We ran PBE+U on tetragonal Mg2CoGe2O7 [P-42_1m] and found that its net moment is 0.00 μB/formula unit.
When Rh2Si3Te3 [R-3] is calculated with r2SCAN+rVV10, the magnetic moment is 0.00 μB per formula unit.
When tetragonal CoCuAl2 [P4/mmm] is calculated with PBEsol, the magnetic moment is 0.41 μB per formula unit.
We ran r2SCAN on triclinic Cu3Nb2O8 [P-1] (remark: not the ground state; doubtful: two programs disagree under PBEsol) and found that its total magnetic moment is 3.00 μB per formula unit.
When KRh2Sb2 [I4/mmm] is calculated with r2SCAN, the magnetic moment per formula unit is 0.00 μB.
We ran optB86b-vdW on rhombohedral LiCu [R-3m] and found that its magnetic moment per formula unit is 0.00 μB.
We ran r2SCAN on triclinic PbThMo10Re2Se4S12 [P-1] and found that its magnetic moment is 0.00 μB/formula unit.
We ran HSE06+D3 on rhombohedral ZnGaAsTe [R3m] and found that its net moment is 0.00 μB/formula unit.
When tetragonal RuAgO4 [I-4] is calculated with N12-SX, the magnetic moment is 1.00 μB per formula unit.
When tetragonal Hg2GeSiAs4 [I-4] is calculated with HSEsol, the net moment is 0.00 μB/formula unit.
We ran r2SCAN on TiCrB4 [Immm] and found that its magnetic moment is 1.84 μB per formula unit.
When Ti3VO8 [P-4m2] is calculated with LDA+U (remark: another spin order may be lower), the total magnetic moment is 1.00 μB per formula unit.